First-principles data

Mg3Ca in Fm-3m was studied in DFT (r2SCAN), where its electron-phonon coupling constant λ equals 0.279 and its electrons' mean free path at 300 K equals 13.03 nm.